DFT results

DFT-r2SCAN gives CoGaN2 in I-42d a volume of the conventional unit cell (Z = 4) of 176.0 Å³.
mBEEF gives Bi3AlO in Pm-3m a volume of the conventional unit cell of 117.3 Å³ and a number of formula units Z of 1.
PBE+D3(BJ) gives cubic perovskite CsPbI3 a unit-cell volume (Z = 1) of 249.9 Å³ and a volume per atom of 49.97 Å³.
PET-MAD (a learned potential that was trained on r2SCAN), at its own relaxed structure and not DFT's gives zinc-blende GaSb in F-43m a unit cell volume of 231.2 Å³, a number of formula units Z of 4 and a volume per atom of 28.90 Å³.
GFN1-xTB (tight binding) predicts that SnSi3 in Cmcm has a unit cell volume of 387.7 Å³, a number of atoms in the cell of 16 and a volume per atom of 24.23 Å³.
DFT-PBE gives Cs2SiS3 in C2/m a volume of the conventional unit cell (Z = 4) of 842.4 Å³.
PET-OMat-S (machine-learned potential) predicts that Ba2PbBi2 in Cmc21 has a cell volume V of 858.3 Å³ and a number of formula units Z of 4.
DFT-HSE06 predicts that Ru4Rh2NiAl7 in C2/m has a unit cell volume (Z = 2) of 360.4 Å³ and a volume per atom of 12.87 Å³.
PET-OMat-S (machine-learned potential) predicts that FeB in Pnma has a unit cell volume (Z = 4) of 63.75 Å³.
r2SCAN+rVV10 predicts that PbNbTe6 in C2/m has a unit cell volume of 998.1 Å³ and a number of atoms in the cell of 32.
r2SCAN+rVV10 predicts that KBaCd3Bi4 in Cmc21 has a unit-cell volume of 1119 Å³ and a number of formula units Z of 4.
r2SCAN+rVV10 gives Fr2LiHoBr6 in Fm-3m a unit-cell volume (Z = 4) of 1329 Å³.
r2SCAN+U gives Li4CrBr6F in F-43m a cell volume V of 1212 Å³, a number of atoms in the cell of 48 and a volume per atom of 25.24 Å³.
CHGNet 0.3.0 (machine-learned potential) gives Cs2RuF6 in P-3m1 a unit cell volume (Z = 1) of 175.9 Å³.
r2SCAN+rVV10 predicts that C6H2N3O7Tl in P21/c has a unit cell volume of 876.3 Å³ and a number of formula units Z of 4.
DFT-r2SCAN predicts that AgO in P42/mmc has a conventional cell volume (Z = 2) of 58.08 Å³ and a volume per atom of 14.52 Å³.
r2SCAN+rVV10 predicts that PtNiCu6 in P4/mmm has a conventional cell volume (Z = 1) of 93.52 Å³.
DFT-r2SCAN predicts that HfP in Fm-3m has a unit-cell volume (Z = 4) of 141.9 Å³.
DFT-PBE predicts that pyrite-type SnO2 has a unit-cell volume of 138.6 Å³ and a number of formula units Z of 4.
DFT-r2SCAN predicts that Zr6WN8 in Fm-3m has a cell volume V of 739.8 Å³ and a number of atoms in the cell of 60.
BEEF-vdW predicts that Sn2ReWS6Se2 in Cm has a cell volume of 567.6 Å³, a number of atoms in the cell of 24 and a volume per atom of 23.65 Å³.
DFT-r2SCAN gives Ta4Ru2CoCu in Amm2 a cell volume of 244.2 Å³ and a number of atoms in the cell of 16.
DFT-r2SCAN gives HfMnZn2 in P-3m1 a volume of the unit cell (Z = 6) of 381.4 Å³ and a volume per atom of 15.89 Å³.
PET-OMAD-S (machine-learned potential) predicts that MgCd3S2Te2 in Pm has a volume of the conventional unit cell of 229.7 Å³, a number of atoms in the cell of 8 and a volume per atom of 28.71 Å³.